Computed values

Compound & Symmetry & Method & Remark & Result \\
\hline
TiWO5 & Amm2 & DFT-PBEsol & - & volume of the conventional unit cell 181.1 Å³; number of atoms in the cell 14; volume per atom 12.94 Å³ \\
TiSn2S6 & P-31m & vdW-DF2 & - & volume of the conventional unit cell (9 atoms) 219.7 Å³ \\
In2BP3 & I-4m2 & PET-OMat-S (machine-learned potential) & - & volume of the conventional unit cell 248.2 Å³; number of formula units Z 2; volume per atom 20.69 Å³ \\
YPd & Cmcm & AM05 & - & volume of the conventional unit cell 173.1 Å³; number of atoms in the cell 8; volume per atom 21.64 Å³ \\
Cu2S & Cmcm & SevenNet-l3i5 (machine-learned potential) & - & volume of the conventional unit cell (12 atoms) 199.3 Å³; volume per atom 16.60 Å³ \\
NaNbB2O6 & Cmc21 & DFT-r2SCAN & - & volume of the conventional unit cell 666.8 Å³; number of formula units Z 4 \\
KAlF4 & Cmcm & DFT-r2SCAN & - & volume of the conventional unit cell (24 atoms) 327.8 Å³ \\
ZrSSe & R3m & DFT (LDA) & - & volume of the conventional unit cell (hexagonal axes) 199.6 Å³; number of atoms in the cell 9 \\
Ba2S & P4/nmm & DFT-r2SCAN & - & volume of the conventional unit cell 265.5 Å³; number of formula units Z 2; volume per atom 44.25 Å³ \\
Ti2S3 & R-3 & DFT-r2SCAN & - & volume of the conventional unit cell (hexagonal axes) 530.6 Å³; number of atoms in the cell 30 \\
Lu2ScTl9 & P-3m1 & DFT-PBE & - & volume of the conventional unit cell (Z = 1) 318.4 Å³ \\
Bi2WO4(TeO3)2 & C2/c & HSE06+D3 & - & volume of the conventional unit cell 841.8 Å³; number of formula units Z 4 \\
Sr2Ga2Bi & Cmmm & DFT-r2SCAN & - & volume of the conventional unit cell (10 atoms) 294.4 Å³; volume per atom 29.44 Å³ \\
SnCu3O4 & P3m1 & DFT-PBEsol & - & volume of the conventional unit cell (Z = 1) 99.87 Å³; volume per atom 12.48 Å³ \\
Ti4Cr2CN & P-3m1 & PET-OMat-S (machine-learned potential) & - & volume of the conventional unit cell 102.1 Å³; number of atoms in the cell 8 \\
CaLa2IrO6 & R-3 & MACE-MPA-0 (machine-learned potential) & - & volume of the conventional unit cell (hexagonal axes) 422.8 Å³; number of atoms in the cell 30 \\
wurtz-kesterite Cu2ZnSiS4 & - & DFT-HSE06 & - & volume of the conventional unit cell 293.8 Å³; number of formula units Z 2 \\
CoNi2Al2 & Imm2 & EAM (force field) & doubtful: it relaxed to a cell whose proportions differ from the given one's by over 8% & volume of the conventional unit cell 119.0 Å³; number of formula units Z 2; volume per atom 11.90 Å³ \\
BaPb3Se3S & I4/mmm & DFT-r2SCAN & - & volume of the conventional unit cell 981.2 Å³; number of formula units Z 4 \\
InTa3N4 & Pm-3m & DFT-r2SCAN & - & volume of the conventional unit cell (Z = 1) 89.60 Å³; volume per atom 11.20 Å³ \\
Li2MgCdSb2 & P-4m2 & MACE-MPA-0 (machine-learned potential) & - & volume of the conventional unit cell 147.8 Å³; number of formula units Z 1; volume per atom 24.63 Å³ \\
CrFeP2 & P21/m & DFT-r2SCAN & - & volume of the conventional unit cell (8 atoms) 98.00 Å³; volume per atom 12.25 Å³ \\
TlAsClF3 & P-1 & DFT-r2SCAN & - & volume of the conventional unit cell 253.0 Å³; number of atoms in the cell 12 \\
Ta2NbCN2 & P3m1 & DFT-PBEsol & - & volume of the conventional unit cell 65.07 Å³; number of atoms in the cell 6 \\